Calculated properties

MACE-MPA-0 (machine-learned potential) predicts that GaGeAs [R-3m] has a bulk modulus of 61 GPa. r2SCAN gives Mg9Cu2Al3Si7 [P-6] a bulk modulus of 78 GPa. LDA predicts that Bi2InTe4 [R-3m] has a bulk modulus of 47 GPa. r²SCAN+rVV10 predicts that Tl2Ge3S4 [P-3m1] has a bulk modulus of 38 GPa. PBEsol gives MoCoP [P-62m] a bulk modulus of 280 GPa. r2SCAN predicts that CaMg5Au6 [P2/m] has a bulk modulus of 82 GPa. r2SCAN gives Li5Zn2Ni3In5O15 [Cm] a bulk modulus of 128 GPa. r2SCAN gives Ni2AuIn4 [R-3m] a bulk modulus of 92 GPa. r2SCAN gives HfNi5Sb [P4/mmm] a bulk modulus of 162 GPa. r²SCAN+rVV10 predicts that Tl2SnF6 [P-3m1] has a bulk modulus of 39 GPa. PET-OMat-S (machine-learned potential) gives Nb2ReZn [P4/mmm] a bulk modulus of 179 GPa. r2SCAN predicts that Zr2RuPdBi2 [I-42d] has a bulk modulus of 126 GPa. r2SCAN gives ScPtGe [Pnma] a bulk modulus of 148 GPa. r²SCAN+rVV10 predicts that BiAs2S4 [P1] has a bulk modulus of 24 GPa. r2SCAN predicts that VCuZn [Cmme] has a bulk modulus of 144 GPa. PBEsol gives TaW2B4 [Immm] a bulk modulus of 346 GPa.